compound & symmetry & theory & remark & B/G ratio & P-wave velocity V$_{P}$ [km/s] & speed of sound (transverse waves) [km/s] & mean acoustic wave velocity [km/s] & Debye characteristic temperature [K] & κ$_{min}$ [W/m-K] \\
\hline
ScSe$_{2}$S & Cmcm, #63 & r2SCAN+rVV10 & metallic, and in good metals electrons carry most of the heat & 1.93 & 4.67 & 2.58 & 2.88 & 315 & 0.74 \\
(O$_{2}$)Bi$_{2}$F$_{6}$ & Cmce, #64 & r2SCAN+rVV10 & - & 1.32 & 2.80 & 1.72 & 1.90 & 229 & 0.57 \\
Y$_{5}$Co$_{2}$Te$_{2}$ & Cmcm, #63 & r2SCAN+rVV10 & metallic, and in good metals electrons carry most of the heat & 1.74 & 4.38 & 2.50 & 2.78 & 283 & 0.61 \\
Y2Rh2Ir3B4 & Fmmm & r2SCAN & metallic, and in good metals electrons carry most of the heat & 2.02 & 5.75 & 3.14 & 3.50 & 436 & 1.2 \\
PrCoGe & P4/nmm, #129 & r2SCAN & metallic, and in good metals electrons carry most of the heat & 1.71 & 4.18 & 2.40 & 2.66 & 289 & 0.67 \\
Tb$_{2}$Ni$_{2}$Sn & Immm, #71 & r2SCAN & metallic, and in good metals electrons carry most of the heat & 3.02 & 3.87 & 1.86 & 2.09 & 230 & 0.58 \\
Na$_{4}$MgSi$_{2}$Se$_{6}$ & C2, #5 & r2SCAN & - & 1.50 & 4.12 & 2.45 & 2.71 & 281 & 0.61 \\
Ni3MnSe4 & P-43m & r2SCAN & metallic, and in good metals electrons carry most of the heat & 1.94 & 3.39 & 1.88 & 2.09 & 232 & 0.55 \\